Calculated properties

TiRh₄Zn₃ in #123 by r²SCAN → B0 204 GPa
film of BaSrTi₂O₆(100) [perovskite (110)] on Rb₂S(110) by r²SCAN+rVV10 with HSE06 band edges → barrier height for holes going from BaSrTi₂O₆ to Rb₂S -1.13 eV, barrier height for electrons going from Rb₂S to BaSrTi₂O₆ -0.79 eV
InAlSb₂ in #160, Mg at the Al position (Mg_Al), in the growth limit that most favours this defect by r²SCAN+rVV10 with HSE06 band edges → defect formation energy E^f for a mid-gap Fermi level -0.04 eV
TaCuGe in #194 by HSE06 → mean atomic volume 14.7 Å^3/atom
BaSr2(AsO4)2 in R-3m by r²SCAN → mean net atomic charge of Ba from Bader analysis 1.64 e, mean net atomic charge of Sr from Bader analysis 1.68 e, mean net atomic charge of As from Bader analysis 2.79 e, mean net atomic charge of O from Bader analysis -1.32 e
LuTl₃ in #221 by r²SCAN (remark: metallic, and in good metals electrons carry most of the heat) → B/G 4.21, longitudinal sound velocity 2.38 km s⁻¹, speed of sound (transverse waves) 1.01 km s⁻¹, average sound velocity 1.14 km s⁻¹, Debye temperature 115 K, minimum phonon thermal conductivity 0.28 W/mK
Sc₂Ru₅SiB₂ in #127 by r²SCAN → Re(ε) at 633 nm 4.4, imaginary dielectric function ε2(633 nm) 14
Pb₂YSbO₆ in #15 by r²SCAN → highest polar longitudinal optical phonon frequency 718 cm⁻¹
LaCuAl₃ in #107 by r²SCAN → pressure derivative of the highest mode frequency 6.0 cm-1/GPa, mode Grüneisen parameter of the highest-frequency phonon 1.57, minimum mode Grüneisen parameter for frequencies at or above 50 cm-1 1.41, bulk modulus 86 GPa
ZrAlC in #129 by PBEsol → basal-plane ρe-ph at 300 K 13.85 μΩ·cm, c-axis electron-phonon resistivity at 300 K 23.51 μΩ·cm, EPC constant λ 0.529, electronic mean free path at T = 300 K 7.550 nm
YZnAl in Ima2 by r²SCAN → mean atoms-in-molecules (AIM) basin volume for Y 16.9 Å3, mean atoms-in-molecules (AIM) basin volume for Zn 22.1 Å3, mean atoms-in-molecules (AIM) basin volume for Al 22.4 Å3
γ-indium monoselenide in #160, sheared by +3.38% between the [11̄00] and [112̄0] axes by HSE06+D3 → calculated lowest direct band-gap energy E_dir 1.208 eV, ΔE vs. the undeformed cell 2.616 meV/atom, shear stress 0.829 GPa [experimental value: unstrained InSe (rhombohedral, R3m): smallest direct gap 1.35 eV]
SrZn2F6 in P-31m, (10-10) surface, ending in 2 F over Zn, from the bulk band edges by r²SCAN → conduction band minimum below the vacuum level 2.69 eV
interface of PbHfO₃ with SrₓPb₁₋ₓHfO₃ (x = 0.5), pseudomorphic on LaInO₃(001) by a dielectric-dependent hybrid + SOC → barrier height for holes going from PbHfO₃ to Sr₀.₅Pb₀.₅HfO₃ 0.0593 eV, calculated band gap Eg of PbHfO₃ 3.33 eV, calculated band gap Eg of Sr₀.₅Pb₀.₅HfO₃ 4.34 eV
Ta₂C(0001)/YBO₃(100) by r²SCAN+rVV10 with HSE06 band edges (remark: this method failed a lab check: a barrier's change between two metals on one substrate) → Schottky barrier to the conduction band 2.29 eV, Schottky barrier to the valence band 4.82 eV
antimony sulfate in #14, Cu interstitial defect (Cuᵢ) by r²SCAN with HSE06 band edges → (2+/3+) CTL below the CBM 5.55 eV, (+/2+) CTL above the VBM 1.88 eV, (+/2+) CTL below the CBM 3.70 eV, (0/+) CTL above the VBM 3.95 eV, (0/+) CTL below the CBM 1.63 eV
Al₅C₃N in #186 by r²SCAN (remark: signs depend on the cell's orientation) → linear electro-optic coefficient r33 -0.92 pm/V, linear electro-optic coefficient r13 -0.64 pm/V, linear electro-optic coefficient r51 -0.43 pm/V
I41md NbP(001) on Fm-3m ThSe(100) by r²SCAN+rVV10 → closest atomic contact across the interface 2.57 angstrom
Ba₃NF₃ in #11 by r²SCAN + SOC (remark: The undoped crystal's own electrons and holes change the coefficient by 10 μV/K or more up to 10¹⁸ per cm³ at 900 K, and the second set's often at heavier doping and lower temperature too. Those values hang on the gap, and on giving electrons and holes the same relaxation time. r2SCAN usually makes a gap too narrow. HSE06 gives these bands a gap of 2.27 eV) → intrinsic Seebeck coefficient at 900 K -716 μV K⁻¹
Ca2La5Si2 in Cmce by r²SCAN → minimum Si–Si interatomic distance 2.47 angstrom, closest La–Si contact distance 3.14 angstrom, closest Ca–La contact distance 3.95 angstrom
BaGa₂Si₂O₈ in #15, K at the Ba position (K_Ba) by r²SCAN with HSE06 band edges (remark: further charges may be stable) → zero-phonon transition energy for electron capture by the q = 0 defect 4.41 eV, relaxation energy for electron capture in charge state 0 1.64 eV, mean phonon energy of the q → q − 1 electron-capture transition with q = 0 67 meV, Huang–Rhys factor (lower bound) for electron capture in the 0 charge state 24.3, classical electron capture barrier ΔEb (initial charge 0) 1.17 eV, luminescence band maximum for radiative capture of an electron by the defect with charge 0 2.77 eV
ZnMnWO₆ in #102, T = 600 K by r²SCAN+U → 50% quantile of the κL-weighted phonon frequency distribution 62 cm⁻¹, 90% quantile of the κL-weighted phonon frequency distribution 198 cm⁻¹
yttrium aluminium monoclinic (YAM), Mg at the Al position (Mg_Al), Wyckoff 4e, x = 0.09, y = 0.68, z = 0.38 by r²SCAN with HSE06 band edges → luminescence band width at 300 K for capture of an electron by the defect with charge 0 0.77 eV
KNd(SO4)2 in P-1 by r²SCAN → rms displacement of K along the a axis at 298 K 0.152 angstrom, rms displacement of K along the b axis at 298 K 0.107 angstrom, root mean square atomic displacement (K, ∥ c, 298 K) 0.131 angstrom, rms displacement of Nd along the a axis at 298 K 0.105 angstrom, rms displacement of Nd along the b axis at 298 K 0.086 angstrom, root mean square atomic displacement (Nd, ∥ c, 298 K) 0.109 angstrom
yttrium oxide, migration of the Ni interstitial, bixbyite, charge state +2, unpaired electrons: 2 by RPA+ on r²SCAN's orbitals (remark: this method missed its lab check) → 3D migration barrier 1.20 eV
Na₃NdEr₂Te₆ in #12 by r²SCAN+rVV10 (remark: 4f levels left out) → distance to the convex hull 3 meV/atom, crystallographic density Dx 5.81 g/cm^3, formation energy with SOC -1.544 eV/atom
Au2CrO2 in P-3m1, +1% biaxial strain in the (0001) plane by PBEsol+DMFT → calculated energy gap 0.00 eV
CrGe₃ in #51 by r²SCAN → E_form 0.07 eV/atom
HfTi₂N₄ in #63 by HSE06 → calculated energy gap 0.00 eV
P21/c La2SiO5(100) on P21/m HfS3(001) by r²SCAN+rVV10 → separation work 0.42 J m⁻², closest atomic contact across the interface 3.09 angstrom, potential step due to the interface dipole -0.06 eV
InAl₃(BO₃)₄ in #155, T = 300 K by r²SCAN → 50% quantile of the κL-weighted phonon frequency distribution 96 cm⁻¹, 90% quantile of the κL-weighted phonon frequency distribution 309 cm⁻¹
6R-calcium digermanide in #166, electron carriers by HSE06 + SOC → thermopower S with 1e+18 carriers/cm³ at 900 K -74 μV K⁻¹, thermopower S with 1e+19 carriers/cm³ at 900 K -75 μV K⁻¹, thermopower S with 1e+20 carriers/cm³ at 900 K -83 μV K⁻¹, thermopower S with 1e+21 carriers/cm³ at 900 K -94 μV K⁻¹